HSE06@PBE predicts that AlYN2 (space group P3m1, #156) (biaxially strained by -3% in the (0001) plane) has a computed lowest direct band-gap energy E_dir of 3.843 eV.

DFT-r2SCAN gives SrBaLi2F6 (space group Fm-3m, #225) a clamped-ion permittivity ε∞ computed with the r2SCAN functional of 2.42.